First-principles data

Ga3Al2P3S3 (Pmm2)
functional: r2SCAN
remark: signs depend on the cell's orientation
electronic part of the linear electro-optic coefficient r51: 1.79 pm/V
electronic part of the linear electro-optic coefficient r13: 1.74 pm/V
electronic part of the linear electro-optic coefficient r23: -1.86 pm/V
electronic part of the linear electro-optic coefficient r42: -1.74 pm/V
electronic part of the linear electro-optic coefficient r33: 0.49 pm/V

gillespite I (BaFeSi4O10)
functional: HSE06
Fe spin moment: 3.46 μ_B

Ga2Al2BAs5(11-20) slab (R3m), 7.8 Å thin film
functional: OFR2
remark: doubtful: it includes the strain energy of another functional's geometry
specific surface energy: 0.67 J/m2

RbAg2VS4 (Ama2)
functional: r2SCAN+rVV10 shifted to the HSE06 gap
calculated E_onset − Eg: 0.21 eV
absorption threshold for vertical transitions at α = 10 μm⁻¹: 2.24 eV
optical absorption coefficient for vertical transitions at a wavelength of 589 nm: 1.0 per μm
photovoltaic efficiency limit of a 0.5 μm film from direct optical transitions: 18.8 %

Sc2NiRhAl4 (Amm2)
functional: r2SCAN
interband contribution to ε2 at 3 eV: 12
interband contribution to ε2 at 5 eV: 10

Mn2Fe4SnSi (P4/nmm), superlattice period 2 + 2
functional: PET-OMat-S (machine-learned potential)
atomic volume: 12.1 Å^3/atom

Sr4N2FBr (R-3m)
functional: r2SCAN
remark: doubtful
harmonic average of the effective mass of holes over crystal directions: 2.956 m_e

KAg(SO4)2 (P-1)
functional: r2SCAN
principal component of the electric field gradient at the potassium site: -2.04 ×10²¹ V/m²
EFG asymmetry parameter η at the K site: 0.39
magnitude of e²qQ/h at the K site: 2.98 MHz
highest nuclear quadrupole resonance frequency of potassium: 1.53 MHz
principal component of the electric field gradient at the silver site: -8.68 ×10²¹ V/m²
EFG asymmetry parameter η at the Ag site: 0.05

Ba(NO3)Cl (Pnma), S substitutional on Cl (S_Cl)
functional: HSE06
trap level Et − Ev (+3/+2): 0.61 eV
trap depth Ec − Et (+3/+2): 4.28 eV
trap level Et − Ev (+2/+1): 0.78 eV
trap depth Ec − Et (+2/+1): 4.12 eV
trap level Et − Ev (+1/0): 2.54 eV
trap depth Ec − Et (+1/0): 2.36 eV

W3V (Fm-3m)
functional: HISS
atomic volume: 15.0 Å^3/atom

CaIn2Cl6 (C2/c)
functional: r2SCAN+rVV10
magnitude of e²qQ/h at the In site: 308 MHz
highest nuclear quadrupole resonance frequency of indium: 51.1 MHz

La4Ni3Ga (Pmm2)
functional: r2SCAN
L* (CIELAB colour): 79
CIE 1976 a* coordinate: 0.00
yellowness (b*): -2
chroma in the CIE L*a*b* colour space: 2

BeGeP2 (I-42d)
functional: PBEsol, with HSE06's band energies
acoustic-phonon contribution to the hole resistivity, to the nearest 5%: 20 %
hole momentum relaxation time: 100 fs
hole mobility parallel to the c axis of a uniaxial crystal: 390 cm²/Vs
μp along the axis of maximum hole mobility, from full matrix elements: 440 cm²/Vs
magnitude of the Seebeck coefficient at a hole concentration of 10¹⁸ cm⁻³ in that model: 420 uV/K
HSE06 valence-band density-of-states mass: 0.62 m_e

Sr2Cu2ZnO2Se2 (I4/mmm)
functional: r2SCAN
CBM effective mass: 0.19 m_e

V5Al (Cmmm), at p = 5 GPa
functional: PET-OMat-S (machine-learned potential)
min. optical phonon freq. at Γ (imag. as negative): 148.4 1/cm

Tl3BSe3 (P21/m), Si on B's site
functional: r2SCAN+rVV10 with HSE06 band edges
zero-phonon transition energy for hole capture by the q = 0 defect: 0.66 eV
relaxation energy for hole capture in charge state 0: 0.44 eV
mean phonon energy Eph for capture of a hole by the 0 charge state: 19 meV
lower bound on the electron–phonon coupling strength (Huang–Rhys S) for hole capture at defect charge 0: 22.6
classical nonradiative hole-trapping barrier (defect charge 0 before capture): 0.03 eV